Calculated properties

According to r2SCAN-L, alpha-ZrBa2F8 (element: F) has a d⟨σ_iso(¹⁹F)⟩/d(ΔV/V) of 0.72 ppm per % and a max. ¹⁹F chemical shielding span (σ33 − σ11) of 171 ppm.